Zn9Ni2Hf3 [Immm] by DFT-r2SCAN → enthalpy of formation -0.26 eV/atom
Y2SnC [R-3m] by rMS-RPBEl (remark: doubtful: it includes the strain energy of another functional's geometry) → enthalpy of formation -0.63 eV/atom
GaRh2NiSc4 [R-3m] by DFT-r2SCAN → enthalpy of formation -0.78 eV/atom
RhCa2Ge2 [C2/m] by DFT-r2SCAN → enthalpy of formation -0.79 eV/atom
Mg2Zr2PdAuIn2 [P-4m2] by DFT-r2SCAN → enthalpy of formation -0.44 eV/atom
CuAu-ordered AgInSe2 [P-4m2] by DFT (LDA) (remark: doubtful: it includes the strain energy of another functional's geometry) → enthalpy of formation -0.32 eV/atom; vs experiment: AgInSe2 (I-42d): formation enthalpy -241.8 kJ/mol
AlAg2Pd2 [I4/mmm] by DFT-r2SCAN → enthalpy of formation -0.50 eV/atom
Ta3Nb3Pd2 [C2/m] by DFT-r2SCAN → enthalpy of formation -0.12 eV/atom
Pt3Sc2Lu [Cmmm] by DFT-r2SCAN → enthalpy of formation -1.31 eV/atom
ZrInF7 [P2_1/c] by DFT-r2SCAN → enthalpy of formation -3.48 eV/atom
IrCr3N [Pm-3m] by DFT-r2SCAN → enthalpy of formation -0.35 eV/atom
AlRh5Mg2B2 [P4/mbm] by DFT-HSE06 → enthalpy of formation -0.92 eV/atom
PtMo2Ta [Ama2] by DFT-PBEsol → enthalpy of formation -0.25 eV/atom
AlIn2N3 [Cc] by r²SCAN+rVV10 → enthalpy of formation -0.62 eV/atom
CdTaN2 [P4/mmm] by PET-OMat-S (machine-learned potential) → enthalpy of formation -0.07 eV/atom
Sr5Si7 [P-62m] by DFT-r2SCAN → enthalpy of formation -0.47 eV/atom